With r²SCAN+rVV10, we obtain for a random solid solution of V0.367Al0.633Sb in #216 a site-averaged size of the atomic-sphere spin moment on vanadium of 2.08 μB and a site-averaged size of the atomic-sphere spin moment on antimony of 0.07 μB.